| formula | symmetry | method | result |
|---|---|---|---|
| HfZrOs2 | Amm2 | DFT (r2SCAN) | cell volume V 143.4 Å³; number of formula units Z 2; volume per atom 17.92 Å³ |
| ZnV$_2$P$_4$O$_{14}$ | P$\bar{1}$, triclinic | DFT-PBE | unit cell volume 251.9 Å³; number of formula units Z 1 |
| cubic TiS$_2$ | - | MS0 | cell volume 969.0 Å³; number of formula units Z 16; volume per atom 20.19 Å³ |
| Sn$_4$TiS$_4$Se$_6$ | P3m1, trigonal | rev-vdW-DF2 | unit cell volume (Z = 1) 362.9 Å³ |